Task: estimate the DFT-PBEsol result for eulytine-type Bi4Ge3O12.
Answer: elastic stiffness c33 117 GPa, elastic stiffness c44 41.4 GPa and elastic stiffness c66 41.4 GPa
Experiment gives Bi4Ge3O12 (I-43d) a C44 of 43.6 GPa (single crystal, 298 K).